Calculated properties

Co-Ga compound Co3Ga (P6_3/mmc); DFT (PBE); total spin moment 3.83 μB per formula unit